DFT results

With MACE-MPA-0 (machine-learned potential), we obtain for ordered Ga0.5Al0.5P0.75As0.25 in Cm, No. 8 a unit cell volume of 344.2 Å³, a number of atoms in the cell of 16 and a volume per atom of 21.51 Å³.
Calculations on the La-Pd-Zn compound LaPdZn2 in R3m, No. 160 with r2SCAN+D3(BJ)-ATM yield a unit-cell volume (hexagonal axes) of 251.1 Å³ and a number of atoms in the cell of 12.
With PBE+U, we obtain for Eu3Co4Si4 in Immm a cell volume V of 394.9 Å³, a number of atoms in the cell of 22 and a volume per atom of 17.95 Å³.
With r2SCAN+rVV10, we obtain for ScCrTaO7 (scandium chromium tantalum oxide) in P1, No. 1 a cell volume V (20 atoms) of 254.8 Å³.
Calculations on Ruddlesden-Popper Ba2SnO4 with r²SCAN yield a unit cell volume (14 atoms) of 230.6 Å³.
Calculations on 4H-SnS2 with LDA yield a cell volume of 129.1 Å³ and a number of atoms in the cell of 6.
With r²SCAN, we obtain for RuB2 (ruthenium boride) in C2/m, No. 12 a cell volume V (Z = 6) of 161.3 Å³.
With GGA-PBEsol, we obtain for LaYO3 (lanthanum yttrium oxide) in C2/m, No. 12 a unit cell volume (Z = 4) of 293.7 Å³ and a volume per atom of 14.69 Å³.